DFT results

compound  space group  functional  remark  result
CuSnF₈  No. 12  optB86b-vdW  the magnetic order is undecided  total spin moment per formula unit 1.0 μB
CsTa₁₄Si₁₄N₃₅  No. 143  DFT (r2SCAN)  -  net moment 0.00 μB/formula unit
Hf2Ti2N3  R-3m  DFT (r2SCAN)  -  magnetic moment per formula unit 0.00 μB
VPt₃Se₅Te₃  No. 156  HSE03  another spin order may be lower  net magnetic moment 1.72 μB per formula unit
Nb3Ir4Sn4  P-43m  DFT (r2SCAN)  -  magnetic moment 0.00 μB/formula unit
KGdSiO₄  No. 62  DFT (r2SCAN)  the magnetic order is undecided  magnetic moment 7.0 μB/formula unit
InSi  No. 66  DFT (r2SCAN)  -  total magnetic moment 0.00 μB per formula unit
Na₄Cr₄PAs₃  No. 25  DFT-LDA  another spin order may be lower  total magnetic moment 8.79 μB/formula unit
MnPt7  I4/mmm  DFT (r2SCAN)  -  magnetic moment 0.00 μB/formula unit
CsCl-type MgAg  -  DFT (r2SCAN)  -  total magnetic moment 0.00 μB/formula unit
Rb₄Nb₄SbO₆(B₂O₅)₃(BO₃)  No. 1  DFT (r2SCAN)  -  magnetic moment 0.00 μB per formula unit
MgZnS2  Pna21  hybrid DFT (HSE06)  -  total magnetic moment 0.00 μB/formula unit
FeCoPt₃Ni₃  No. 25  PW91  another spin order may be lower  magnetic moment 8.20 μB per formula unit
Mg₂CdTe₃  No. 9  r2SCAN+rVV10  -  net moment 0.00 μB/formula unit
Cu₂CdGeTe₂S₂  No. 5  r2SCAN+rVV10  -  net moment per formula unit 0.00 μB
Ra₃LaCoO₆  No. 167  DFT (r2SCAN)  -  net moment 0.00 μB/formula unit